DFT results

Compound & Space group & Theory & Result \\
\hline
MgGe₃O₇ & P1̄ & DFT (r2SCAN) & unit-cell volume (Z = 2) 209.7 Å³ \\
tetragonal Ru₂Ge₃ & - & DFT-PBE & unit-cell volume 313.0 Å³; number of formula units Z 4 \\
Zr₂Pt₂GaSb & Pmn2₁ & r2SCAN+D3 & unit-cell volume (12 atoms) 245.5 Å³ \\
RhRu2Al3 & P-3m1 & RPBE & unit-cell volume (6 atoms) 82.31 Å³ \\
Cd₂Si₃Se₈ & P4̄ & DFT (r2SCAN) & unit-cell volume (13 atoms) 352.0 Å³ \\
Hg₂PbSSe₂ & P3m1 & hybrid DFT (HSE06) & unit-cell volume 377.2 Å³; number of atoms in the cell 12 \\
NbMoIr₂ & P4/mmm & DFT (r2SCAN) & unit-cell volume (Z = 1) 61.04 Å³; volume per atom 15.26 Å³ \\
Zr₃O₅(SO₃) & P2₁/c & DFT (r2SCAN) & unit-cell volume (48 atoms) 591.4 Å³ \\